According to r2SCAN+U, tetragonal F5Fr2Ni in P4/mmm, #123 has a magnetic moment of 0.00 μB/formula unit.
According to r²SCAN, orthorhombic Na2O3Ti in Cmcm, #63 has a total magnetic moment of 0.00 μB per formula unit.
According to GGA-PBEsol, orthorhombic B2Fe2Ga in Cmmm, #65 has a total spin moment of 2.46 μB/formula unit.
At the r²SCAN level, Zr5Te in C2/m shows a total spin moment of 0.00 μB/formula unit.
According to LDA, stannite-type copper manganese tin sulfide (remark: other calculations of this phase find no net moment) has a net magnetic moment of 4.81 μB/formula unit.
At the r2SCAN+rVV10 level, monoclinic MnNiO3 in P21/m, #11 shows a net moment per formula unit of 0.00 μB.
At the r²SCAN level, hexagonal BeO3Sr3Te in P63/mmc, #194 shows a magnetic moment per formula unit of 0.00 μB.
At the r²SCAN level, TiCu5 in F-43m shows a net moment of 0.00 μB/formula unit.
At the r²SCAN level, cubic CaH6HfMo in F-43m, #216 shows a total spin moment per formula unit of 0.00 μB.
According to r²SCAN, monoclinic Cr5GaS8 in Cm, #8 has a magnetic moment per formula unit of 3.00 μB.
According to r²SCAN, Mo2Pd in P-1 has a total spin moment of 0.00 μB per formula unit.
According to r²SCAN, hexagonal CoPY2 in P63/mmc, #194 has a net magnetic moment of 0.00 μB/formula unit.
According to r2SCAN+rVV10, rhombohedral B3PS6 in R3, #146 has a total magnetic moment of 0.00 μB per formula unit.
At the PBEsol+SOC level, tetragonal FeGaNNi2 in P4/mmm, #123 shows a magnetic moment of 1.97 μB per formula unit.
According to HSE, monoclinic PtS3SeV in Pm, #6 (remark: another spin order may be lower) has a total magnetic moment per formula unit of 1.00 μB.
According to r2SCANh, rhombohedral Cu6S42Si5SnY18 in R3, #146 has a magnetic moment of 0.00 μB per formula unit.
According to r2SCAN+U, tetragonal BaFeLaNbO6 in I-4, #82 has a total magnetic moment of 0.00 μB/formula unit.
At the GGA-PBE level, cubic HfRe in Pm-3m, #221 shows a total spin moment per formula unit of 0.00 μB.
According to r²SCAN, SrErAgSi3 in Fmmm (remark: 4f moments left out) has a magnetic moment of 0.00 μB per formula unit.
At the r²SCAN level, orthorhombic BaHfO6W in Pnma, #62 shows a magnetic moment per formula unit of 0.00 μB.
At the r²SCAN level, Zr6Sn16TaMoO48 in P-31m (remark: the magnetic order is undecided) shows a magnetic moment of 3.00 μB/formula unit.
According to r2SCAN+D3(BJ)-ATM, monoclinic CuMg5O6 in Cm, #8 (remark: another spin order may be lower) has a magnetic moment per formula unit of 1.00 μB.
At the r²SCAN level, monoclinic Ir3RhS6 in Pc, #7 shows a total spin moment per formula unit of 0.00 μB.
According to r2SCAN+U+rVV10, Tl2Cu3(AsF6)F6 in R-3m has a magnetic moment per formula unit of 2.00 μB.